Cs2NiF6 [#225]
functional: r2SCAN
density: 4.165 g/cm³
mean distance to the nearest neighbour: 2.095 Å
lattice constant a: 8.876 Å
mean distance from the Ni site to its 6 nearest neighbours: 1.789 Å
expt.: a = 8.92 Å (cubic)

La4BiO4Br [#12]
functional: r2SCAN
density: 6.67 g/cm³
cohesive energy: 6.21 eV/atom

LiScS2 [#6]
functional: r2SCAN
density: 2.69 g/cm³
energy above competing phases: 29 meV/atom
cohesive energy: 4.87 eV/atom

Ge3Sn [#115]
functional: r2SCAN
density: 5.420 g/cm³
mean distance to the nearest neighbour: 2.530 Å
lattice constant a: 4.171 Å
lattice constant c: 5.928 Å
mean distance from the Sn site to its 4 nearest neighbours: 2.620 Å

EuAlF5 [C2/c]
functional: PBE
density: 4.26 g/cm³
energy above competing phases: 7 meV/atom
cohesive energy: 5.22 eV/atom

P2NHF4 [#15]
functional: r2SCAN+D4
density: 2.16 g/cm³
energy above competing phases: 140 meV/atom

AgCdPS4 [#82]
functional: r2SCAN
density: 4.08 g/cm³
cohesive energy: 3.16 eV/atom

PaRh6GaAs3 [P-6m2]
functional: r2SCAN
density: 11.10 g/cm³
cohesive energy: 5.28 eV/atom
states at Fermi level: 0.489 per eV per atom

Gd2GaGe2 [#127]
functional: r2SCAN
density: 7.94 g/cm³
cohesive energy: 4.48 eV/atom
states at Fermi level: 0.471 per eV per atom

Na2CrO4 [#164]
functional: r2SCAN
density: 2.82 g/cm³
energy above competing phases: 48 meV/atom
cohesive energy: 4.44 eV/atom
expt.: Na2CrO4 (Cmcm): density 2.723 g/cm³ (given as specific gravity), cohesive energy 2950.1 kJ/mol (enthalpy of atomisation at 298 K)

Ba3P14 [#155]
functional: r2SCAN+rVV10
density: 3.15 g/cm³
energy above competing phases: 157 meV/atom
cohesive energy: 3.78 eV/atom

PbMnO3 [P4mm]
functional: r2SCAN+U
density: 8.51 g/cm³
energy above competing phases: 139 meV/atom
states at Fermi level: 0.10 per eV per atom

cubic Rb2GeF6 [Fm-3m]
functional: r2SCAN
remark: doubtful
density: 3.877 g/cm³
lattice constant a: 8.493 Å

BaMo2N4 [#182]
functional: r2SCAN
density: 5.11 g/cm³
cohesive energy: 5.36 eV/atom
states at Fermi level: 0.282 per eV per atom

RbNaCu2O4 [#65]
functional: r2SCAN+rVV10
density: 3.93 g/cm³
energy above competing phases: 54 meV/atom
cohesive energy: 3.82 eV/atom

Li6Tl2P [#65]
functional: r2SCAN
density: 4.86 g/cm³
energy above competing phases: 55 meV/atom
cohesive energy: 2.34 eV/atom
states at Fermi level: 0.23 per eV per atom

CuB6S3 [#2], spin polarisation off
functional: PBE
density: 3.24 g/cm³
cohesive energy: 5.22 eV/atom

AuGa2 [Fm-3m], +1.2% uniaxial strain along [001]
functional: PBEsol
density: 9.907 g/cm³
mean distance to the nearest neighbour: 2.636 Å
shortest distance from Ga to its first shell of neighbours: 2.636 Å
longest distance from Ga to its first shell of neighbours: 2.636 Å
mean transverse strain: -0.557 %

RbRa3Co4O12 [Pmm2]
functional: r2SCAN+U
density: 7.02 g/cm³
energy above competing phases: 39 meV/atom
states at Fermi level: 0.19 per eV per atom

RbLiSe [#129]
functional: r2SCAN+rVV10
density: 3.65 g/cm³
energy above competing phases: -52 meV/atom
cohesive energy: 3.11 eV/atom

TlMgVO4 [#62]
functional: r2SCAN+rVV10
density: 5.92 g/cm³
energy above competing phases: 121 meV/atom
cohesive energy: 5.24 eV/atom

B3O4Cl [P21], no spin
functional: r2SCAN+rVV10
density: 2.04 g/cm³
cohesive energy: 6.25 eV/atom

(HF)4(NF3) [#1]
functional: optB86b-vdW
density: 1.76 g/cm³
energy above competing phases: 10 meV/atom

AuCu3-type YIn3 [#221]
functional: r2SCAN
density: 7.33 g/cm³
energy above competing phases: -98 meV/atom
cohesive energy: 3.36 eV/atom
states at Fermi level: 0.49 per eV per atom

Zr2RhH4 [#140]
functional: r2SCAN
density: 7.38 g/cm³
cohesive energy: 4.21 eV/atom
states at Fermi level: 0.356 per eV per atom

Rb2CO3 [#14]
functional: r2SCAN
density: 3.55 g/cm³
energy above competing phases: -289 meV/atom
cohesive energy: 4.82 eV/atom
expt.: density 3.47 g/cm³

La4Mg2PdSi3 [Immm]
functional: r2SCAN
density: 5.17 g/cm³
energy above competing phases: 37 meV/atom
cohesive energy: 4.42 eV/atom
states at Fermi level: 0.67 per eV per atom

NaMg2GaS4 [#82]
functional: r2SCAN
density: 2.44 g/cm³
energy above competing phases: 66 meV/atom
cohesive energy: 3.73 eV/atom

CdSnP2Se6 [#4]
functional: r2SCAN
density: 4.69 g/cm³
cohesive energy: 2.94 eV/atom

SnGe2S6 [#68]
functional: vdW-DF3-opt2
density: 3.62 g/cm³
energy above competing phases: 44 meV/atom

ThIBr [#160]
functional: r2SCAN+D4
density: 7.08 g/cm³
energy above competing phases: 18 meV/atom

Ca3Pd4Tl4 [I-43m]
functional: r2SCAN
density: 8.18 g/cm³
energy above competing phases: 127 meV/atom
cohesive energy: 3.23 eV/atom
states at Fermi level: 0.29 per eV per atom